First-principles data

[r2SCAN] rhombohedral Sc3Rh4Zn (space group R-3m, no. 166): shear modulus μ = 65.4 GPa, Young's modulus = 172 GPa, Poisson's ratio = 0.32, theoretical density = 8.13 g cm⁻³, bulk modulus = 157 GPa, Ranganathan–Ostoja-Starzewski anisotropy index = 0.00
[r2SCAN] La3YO6 (space group R-3): shear modulus μ = 45.8 GPa, Young's modulus = 122 GPa, Poisson's ratio = 0.34, theoretical density = 5.71 g cm⁻³, bulk modulus = 124 GPa, Ranganathan–Ostoja-Starzewski anisotropy index = 0.32
[r2SCAN] B19 Mg0.5Cd0.5: shear modulus μ = 27.5 GPa, Young's modulus = 70.0 GPa, Poisson's ratio = 0.27, theoretical density = 5.44 g cm⁻³, bulk modulus = 51.0 GPa, Ranganathan–Ostoja-Starzewski anisotropy index = 0.04
[r2SCAN+rVV10] rhombohedral Tl2AgI3 (space group R-3, no. 148): shear modulus μ = 9.0 GPa, Young's modulus = 23.8 GPa, Poisson's ratio = 0.32, theoretical density = 7.23 g cm⁻³, bulk modulus = 22.2 GPa, Ranganathan–Ostoja-Starzewski anisotropy index = 0.44
[r2SCAN] tetragonal KYF4 (space group P4/mmm, no. 123): shear modulus μ = 38 GPa, Young's modulus = 96 GPa
[r2SCAN+rVV10] CoIr2S4 (space group Fd-3m): shear modulus μ = 57 GPa, Young's modulus = 146 GPa
[r2SCAN+rVV10] cubic Ni5Se8 (space group F-43m, no. 216): shear modulus μ = 29 GPa, Young's modulus = 77 GPa
[r2SCAN+U] monoclinic CuNi(SO4)2 (space group P2_1/c, no. 14): shear modulus μ = 46.0 GPa, Young's modulus = 115 GPa, Poisson's ratio = 0.25, theoretical density = 3.86 g cm⁻³, bulk modulus = 70.2 GPa, Ranganathan–Ostoja-Starzewski anisotropy index = 0.63
[r2SCAN+U] FeIn2AlO6 (space group Pmmn): shear modulus μ = 86 GPa, Young's modulus = 225 GPa
[r2SCAN] orthorhombic YIrSi (space group Pnma, no. 62): shear modulus μ = 80.0 GPa, Young's modulus = 204 GPa, Poisson's ratio = 0.28, theoretical density = 9.56 g cm⁻³, bulk modulus = 151 GPa, Ranganathan–Ostoja-Starzewski anisotropy index = 0.71
[r2SCAN] MnCo3Al4 (space group R-3m): shear modulus μ = 92 GPa, Young's modulus = 230 GPa
[r2SCAN+rVV10] orthorhombic K2AgI3 (space group Pnma, no. 62): shear modulus μ = 7.1 GPa, Young's modulus = 18.7 GPa, Poisson's ratio = 0.31, theoretical density = 4.14 g cm⁻³, bulk modulus = 16.1 GPa, Ranganathan–Ostoja-Starzewski anisotropy index = 0.35
[r2SCAN+U] orthorhombic Co2(TeO3)F2 (space group Pnma, no. 62): shear modulus μ = 43.5 GPa, Young's modulus = 111 GPa, Poisson's ratio = 0.27, theoretical density = 5.47 g cm⁻³, bulk modulus = 80.1 GPa, Ranganathan–Ostoja-Starzewski anisotropy index = 0.19
[r2SCAN] orthorhombic Rh2SnP (space group Pmmn, no. 59): shear modulus μ = 54.6 GPa, Young's modulus = 148 GPa, Poisson's ratio = 0.35, theoretical density = 9.00 g cm⁻³, bulk modulus = 166 GPa, Ranganathan–Ostoja-Starzewski anisotropy index = 0.57
[r2SCAN] rhombohedral Sc4IrCu3 (space group R-3m, no. 166): shear modulus μ = 45.9 GPa, Young's modulus = 121 GPa, Poisson's ratio = 0.32, theoretical density = 6.93 g cm⁻³, bulk modulus = 112 GPa, Ranganathan–Ostoja-Starzewski anisotropy index = 0.14
[PBEsol] cubic Ti7TaN8 (space group Fm-3m, no. 225): shear modulus μ = 196 GPa, Young's modulus = 484 GPa